Computed values

Within r2SCAN, HfB2 (space group P6/mmm) (on the lattice of AlB2) is found to have a ρ_0 × λ (∥ c) of 22.58 10⁻¹⁶ Ω m².
Within PBEsol, Hf2Si (space group I4/mcm, no. 140) (at the lattice parameters of Ta2Si) is found to have a ρ_0 × λ (∥ c) of 11.85 10⁻¹⁶ Ω m².
hcp Cd (space group P63/mmc, no. 194) was studied in PBEsol, where its ρ_0 × λ (∥ c) equals 10.57 10⁻¹⁶ Ω m².
Be (space group P63/mmc, no. 194) was studied in r2SCAN, where its ρ_0 × λ (∥ c) equals 25.73 10⁻¹⁶ Ω m².
Within r2SCAN, LaRu2P2 (space group I4/mmm) is found to have a ρ_0 × λ (∥ c) of 9.103 10⁻¹⁶ Ω m².
TiWN2 (space group P-6m2, no. 187) was studied in PBEsol, where its ρ_0 × λ (∥ c) equals 73.35 10⁻¹⁶ Ω m².
Within PBEsol, WMoN (space group I-4m2) is found to have a ρ_0 × λ (∥ c) of 10.43 10⁻¹⁶ Ω m².
CdCuP (space group P63/mmc) was studied in PBEsol, where its ρ_0 × λ (∥ c) equals 17.21 10⁻¹⁶ Ω m².
Within r2SCAN, Ni2Ga3 (space group P-3m1, no. 164) (biaxial ε_∥ = +2%, (0001) plane) is found to have a ρ_0 × λ (∥ c) of 18.93 10⁻¹⁶ Ω m² and a mean in-plane normal stress in the tension-positive convention of 5.160 GPa.
Within r2SCAN, Ni3SnIn2 (space group P-6m2, no. 187) is found to have a ρ_0 × λ (∥ c) of 7.192 10⁻¹⁶ Ω m².
Within r2SCAN, B1 ScAs (biaxial ε_∥ = +2%, (001) plane) is found to have a ρ_0 × λ (∥ c) of 54.42 10⁻¹⁶ Ω m², a strain energy of 10.84 meV/atom and a mean in-plane normal stress in the tension-positive convention of 4.018 GPa.
rhombohedral MoB2 (biaxial ε_∥ = +1%, (0001) plane) was studied in r2SCAN, where its ρ_0 × λ (∥ c) equals 7.035 10⁻¹⁶ Ω m², its strain energy equals 3.598 meV/atom and its mean in-plane normal stress in the tension-positive convention equals 6.049 GPa.
hcp Re (space group P63/mmc, no. 194) was studied in PBEsol, where its ρ_0 × λ (∥ c) equals 4.489 10⁻¹⁶ Ω m².
Within PBEsol, CaIrSi3 (space group I4mm, no. 107) is found to have a ρ_0 × λ (∥ c) of 12.95 10⁻¹⁶ Ω m².
B2 CoAl (space group Pm-3m) (-2% uniaxial strain along [001]) was studied in r2SCAN, where its ρ_0 × λ (∥ c) equals 21.54 10⁻¹⁶ Ω m², its strain energy equals 4.487 meV/atom and its tension-positive uniaxial stress equals -6.269 GPa.
Within PBEsol, LuCu2Si2 (space group I4/mmm, no. 139) (at the lattice parameters of CaCu2Si2) is found to have a ρ_0 × λ (∥ c) of 12.98 10⁻¹⁶ Ω m².